* Zr₅NbC₆ [C2/m]: DFT (r2SCAN) elastic constant (C46) 9.7 GPa
* Ca₃AsCl₃ [Pm3̄m]: r2SCAN+rVV10 elastic constant (C11) 104 GPa, elastic constant (C12) 12.7 GPa, elastic constant (C44) 21.6 GPa
* Y₃AlO [Cmcm]: DFT (r2SCAN) elastic constant (C11) 142 GPa, elastic constant (C12) 47.6 GPa, elastic constant (C13) 46.6 GPa, elastic constant (C22) 132 GPa, elastic constant (C23) 55.6 GPa, elastic constant (C33) 154 GPa
* Zr₃Ir₂PdZnGa₂ [Amm2]: DFT (r2SCAN) elastic constant (C11) 170 GPa, elastic constant (C12) 145 GPa, elastic constant (C13) 142 GPa, elastic constant (C22) 254 GPa, elastic constant (C23) 118 GPa, elastic constant (C33) 260 GPa
* La2NiPtO6 [C2/m]: r2SCAN+U (remark: elastically unstable) elastic constant (C46) -40.1 GPa
* YCrC₂ [P6₃/mmc]: DFT (r2SCAN) elastic constant (C11) 273 GPa, elastic constant (C12) 56.5 GPa, elastic constant (C13) 107 GPa, elastic constant (C33) 373 GPa, elastic constant (C44) 142 GPa
* La2InAl3 [Fmmm]: DFT (r2SCAN) elastic constant (C44) 53.4 GPa, elastic constant (C55) 47.9 GPa, elastic constant (C66) 47.9 GPa
* VCoAl [Cmcm]: DFT (r2SCAN) elastic constant (C44) 108 GPa, elastic constant (C55) 105 GPa, elastic constant (C66) 137 GPa
* ScMg₃Zn₈ [R3m]: DFT (r2SCAN) elastic constant (C11) 150 GPa, elastic constant (C12) 44.6 GPa, elastic constant (C13) 40.5 GPa, elastic constant (C33) 157 GPa, elastic constant (C44) 43.8 GPa, elastic constant (C14) -10.9 GPa
* CaYPt [Pnma]: DFT (r2SCAN) elastic constant (C44) 20.3 GPa, elastic constant (C55) 17.1 GPa, elastic constant (C66) 16.2 GPa
* Sc₂Ru₃Sn [Cmmm]: DFT (r2SCAN) elastic constant (C11) 270 GPa, elastic constant (C12) 136 GPa, elastic constant (C13) 110 GPa, elastic constant (C22) 261 GPa, elastic constant (C23) 111 GPa, elastic constant (C33) 287 GPa
* CaIrSi [Pnma]: DFT (r2SCAN) elastic constant (C11) 230 GPa, elastic constant (C12) 74.6 GPa, elastic constant (C13) 92.5 GPa, elastic constant (C22) 191 GPa, elastic constant (C23) 104 GPa, elastic constant (C33) 165 GPa